{"formula": "WC-type HfS", "case": "helium interstitial defect (Heᵢ)", "xc": "DFT (r2SCAN)", "net cell magnetic moment change ΔM for one added He atom [μ_B]": 0.00}